DFT results

According to DFT (r2SCAN), Sc<sub>2</sub>SbSe (space group P-6m2, #187) has an electrons per atom (filled shells, Sc 3d) of 1.8, a band centre from the Fermi level (filled shells, Sc 3d) of -2.65 eV, an electrons per atom (filled shells, Sb 5s) of 1.6, a band centre from the Fermi level (filled shells, Sb 5s) of -9.80 eV, an electrons per atom (filled shells, Sb 5p) of 4.0 and a band centre from the Fermi level (filled shells, Sb 5p) of -2.86 eV. At the r2SCAN+rVV10 level, Ba2PtSe (space group P4/mmm) shows a nearest neighbours (Ba–Pt) of 3.24 Å and a nearest neighbours (Ba–Se) of 3.24 Å. According to DFT (r2SCAN), ZrTaW<sub>2</sub>Ge<sub>2</sub> (space group P4mm, #99) (remark: without LO-TO splitting) has a highest zone-center phonon frequency of 264 cm⁻¹. According to r2SCAN shifted to the HSE06 gap, Ru2ZrSi (space group Fm-3m) has a refractive index at long wavelengths of 4.78, an electronic permittivity of 22.9, a refractive index at 589 nm of 5.51, an onset of direct absorption at 1 per μm of 1.01 eV, a calculated onset above band gap of 0.08 eV and an onset of direct absorption at 10 per μm of 1.52 eV. According to r2SCAN+rVV10, CsLaHgI<sub>6</sub> (space group C2, #5) has a mean Bader basin volume (Cs) of 42.7 Å³, a mean Bader basin volume (La) of 23.6 Å³, a mean Bader basin volume (Hg) of 25.6 Å³ and a mean Bader basin volume (I) of 54.8 Å³. According to r2SCAN+rVV10, Y<sub>2</sub>GeSb (space group Cmcm, #63) has a reflectance (450 nm) of 45 %, a reflectance (550 nm) of 42 %, a reflectance (633 nm) of 41 % and a reflectance (650 nm) of 40 %. At the r2SCAN+rVV10 level, KBaCu<sub>2</sub>Sb<sub>2</sub> (space group P2<sub>1</sub>/c, #14) shows a net magnetic moment of 0.00 μB per atom. According to r2SCAN+D3(BJ), C<sub>10</sub>H<sub>10</sub>Cl<sub>6</sub>IN<sub>2</sub>P (space group C2/m, #12) has a volume of 14.6 Å³ per atom. At the DFT (r2SCAN) level, Zr<sub>2</sub>PbC (space group P6<sub>3</sub>/mmc, #194) shows a states at the Fermi level of 0.41 per eV per atom. According to r2SCAN with HSE06 band edges, oxygen-site nitrogen (N<sub>O</sub>) in Bi<sub>3</sub>InO<sub>6</sub> (space group R-3, #148) (Wyckoff site 18f, x = 0.06, y = 0.2, z = 0.39) (remark: further charges may be stable) has a transition level above valence band (+3/+1) of 0.93 eV, a transition level below conduction band (+3/+1) of 2.46 eV, a transition level above valence band (+1/-1) of 0.94 eV and a transition level below conduction band (+1/-1) of 2.45 eV. At the r2SCAN+rVV10 level, TiN(001) on a HfO<sub>2</sub>(−111) (baddeleyite type) substrate shows a spacing of 1.82 Å. According to r2SCAN+rVV10 with HSE06 band edges, the SrS(100) (Fm-3m)/BaHfN<sub>2</sub>(001) (P4/nmm) heterojunction has a valence offset (film less substrate) of -0.695 eV and a conduction offset (film less substrate) of 0.579 eV. At the DFT (r2SCAN) level, Ti<sub>3</sub>Al<sub>2</sub>Cu (space group P-3m1, #164) shows a formation energy of -0.26 eV per atom. At the r2SCAN+U level, a neutral vacancy on the cobalt sublattice (V<sub>Co</sub>) in CoCrO<sub>4</sub> (space group Cmcm, #63) (Co-rich chemical potentials) shows a change of net moment of 5 μB. At the DFT (LDA) level, ScZrRuPt (space group F-43m, #216) shows a volume of 16.6 Å³ per atom. According to r2SCAN+D3(BJ)-ATM, Hf substituting for Nb (next to 8 Nb) in Nb3Ru (space group Fm-3m) (1 in 24) has a substitution energy of 0.63 eV.